r2SCAN meta-GGA gives LaZnO2 [Pmm2] a cell volume V of 1200 Å³ and a number of atoms in the cell of 80.